formula	symmetry	functional	unit cell volume (16 atoms) [Å³]
IrZnCuGa	F-43m	MS0	210.4